Q: What does DFT-r2SCAN give for Ba3WO6 in P1?
A: The E_hull is 0.0 meV/atom, the E_coh per atom is 6.05 eV per atom, the theoretical density is 7.06 g/cc and the heat of formation with spin-orbit effects included is -2.936 eV per atom.

Q: What does r2SCAN+U give for monoclinic Ca1 Mn3 O14 P4 in P2₁/c?
A: The E_hull is 10 meV/atom and the theoretical density is 3.51 g/cc.

Q: What does r2SCAN+rVV10 give for monoclinic C₈H₈CdN₄S₂ in C2/c?
A: The E_hull is 189 meV/atom, the E_coh per atom is 4.72 eV per atom and the theoretical density is 2.06 g/cc.

Q: What does r2SCAN+rVV10 give for tetragonal K2 Mg1 P2 Yb1 in P-4m2?
A: The E_hull is 26 meV/atom, the E_coh per atom is 3.06 eV per atom, the theoretical density is 3.44 g/cc and the heat of formation with spin-orbit effects included is -0.890 eV per atom.

Task: estimate the DFT-r2SCAN result for Li2Tl3NpS6 in C2/m.
Answer: E_hull 155 meV/atom, E_coh per atom 3.53 eV per atom and theoretical density 6.23 g/cc

Task: estimate the r2SCAN+rVV10 result for triclinic C₁₆H₂₂N₁₀O₁₀ in P-1.
Answer: E_hull 510 meV/atom, E_coh per atom 4.43 eV per atom and theoretical density 1.67 g/cc

Q: What does r2SCAN+rVV10 give for orthorhombic Pd1 Rb2 Te2 in Immm?
A: The E_hull is 0.0 meV/atom, the E_coh per atom is 3.16 eV per atom, the theoretical density is 5.12 g/cc and the heat of formation with spin-orbit effects included is -0.929 eV per atom.

Task: estimate the DFT-r2SCAN result for monoclinic Rb4 S13 Tc6 in C2/c.
Answer: E_hull 0.0 meV/atom, E_coh per atom 4.41 eV per atom and theoretical density 3.92 g/cc

Task: estimate the r2SCAN+rVV10 result for C20H14F4O4 in P-1.
Answer: E_hull 296 meV/atom, E_coh per atom 5.17 eV per atom and theoretical density 1.64 g/cc

Q: What does r2SCAN+U give for monoclinic Ca1 Cu1 F6 Mg1 in C2/c?
A: The E_hull is 46 meV/atom and the theoretical density is 3.52 g/cc.

Task: estimate the DFT-r2SCAN result for tetragonal N2 O1 Zr2 in I4/mmm.
Answer: E_hull 53 meV/atom, E_coh per atom 7.11 eV per atom and theoretical density 4.23 g/cc

Q: What does r2SCAN+rVV10 give for triclinic C₉H₁₆B₉NO in P-1?
A: The E_hull is 229 meV/atom, the E_coh per atom is 4.90 eV per atom and the theoretical density is 1.32 g/cc.

Q: What does r2SCAN+rVV10 give for monoclinic C₁₁H₁₂O₄ in Cc?
A: The E_hull is 227 meV/atom, the E_coh per atom is 4.90 eV per atom and the theoretical density is 1.55 g/cc.

Q: What does r2SCAN+rVV10 give for triclinic C₁₃H₁₀CrO₅S in P-1?
A: The E_hull is 351 meV/atom, the E_coh per atom is 5.09 eV per atom and the theoretical density is 1.67 g/cc.

Task: estimate the DFT-r2SCAN result for monoclinic Br1 F5 Sn3 in P2₁/c.
Answer: E_hull 9 meV/atom, E_coh per atom 3.87 eV per atom, theoretical density 5.01 g/cc and heat of formation with spin-orbit effects included -2.139 eV per atom

Task: estimate the r2SCAN+rVV10 result for YbHAt in P4/nmm (remark: One compound that might be among its lowest competing phases, Yb6At13 (structure by analogy, space group P-1, with 38 atoms in its primitive cell), went uncalculated, so the energy above the hull may be too low).
Answer: E_hull 0.0 meV/atom